First-principles data

MoZnMg2N4 in I-42m was studied in r2SCAN shifted to the HSE06 gap, where its refractive index at long wavelengths equals 2.40, its electronic permittivity equals 5.77, its refractive index at 589 nm equals 2.52, its birefringence at long wavelengths equals 0.129, its birefringence at 589 nm equals 0.165 and its Abbe number equals 16.